Computed values

| crystal | space group | theory | V/N [Å^3/atom] |
|---|---|---|---|
| CsKCa2Bi2 | No. 99 | PET-OMat-S (machine-learned potential) | 44 |